Computed values

- PuYLi2Te4 (No. 10): r2SCAN+rVV10 magnetic moment 0.00 μB per formula unit
- AlY (No. 63): DFT-r2SCAN magnetic moment 0.4 μB per formula unit
- Nb5TaAs4Se10 (No. 107): DFT-HSE06 magnetic moment 0.00 μB per formula unit
- HgTl2O2 (No. 164): r2SCAN+rVV10 magnetic moment 0.00 μB per formula unit
- Mo6BaO12 (No. 148): DFT-r2SCAN magnetic moment 0.00 μB per formula unit
- K2CrF4 (Fmmm): DFT-PBEsol (remark: not the ground state) magnetic moment 0.00 μB per formula unit
- Mn2Co4In3Ga3 (I4/mmm): rVV10 (remark: another spin order may be lower) magnetic moment 5.00 μB per formula unit
- Al3AuY3 (No. 63): DFT-r2SCAN magnetic moment 0.00 μB per formula unit
- CsCo2PuBr8 (R-3): r2SCAN+U magnetic moment 1.00 μB per formula unit
- LiMnP (R-3m): r2SCANh magnetic moment 0.00 μB per formula unit
- Co4ZrP2 (No. 136): DFT-r2SCAN magnetic moment 0.00 μB per formula unit
- Co2Si3Te3 (No. 148): DFT-r2SCAN magnetic moment 0.00 μB per formula unit
- Al2MgS4 (No. 166): rev-vdW-DF2 magnetic moment 0.00 μB per formula unit
- NiCrP (No. 189): DFT-r2SCAN magnetic moment 3.04 μB per formula unit
- GaFe2La (No. 194): MGGAC (remark: another spin order may be lower) magnetic moment 3.81 μB per formula unit
- NiCo (No. 164): DFT (LDA) magnetic moment 2.22 μB per formula unit
- MoNbZrB6 (No. 166): DFT-PBE magnetic moment 0.00 μB per formula unit
- Ti7HfN8 (No. 225): DFT-r2SCAN magnetic moment 0.00 μB per formula unit
- Mo12Zn11HgO48 (No. 5): r2SCANh magnetic moment 0.00 μB per formula unit
- CaFe2Si3 (Cmcm): DFT-r2SCAN magnetic moment 0.00 μB per formula unit
- Au7Pt (No. 225): DFT-r2SCAN magnetic moment 0.00 μB per formula unit
- Zr3As (P42/n): r2SCAN+rVV10 magnetic moment 0.00 μB per formula unit
- Y3VO6 (Cmc21): DFT-r2SCAN magnetic moment 2.0 μB per formula unit
- Zn3CuO4 (No. 156): DFT (LDA) magnetic moment 0.00 μB per formula unit